* YNi2ZnAl6 (P6/mmm): r2SCAN net moment per formula unit 0.00 μB
* GdCr2GaGe (I4mm): r2SCAN total spin moment per formula unit 7.17 μB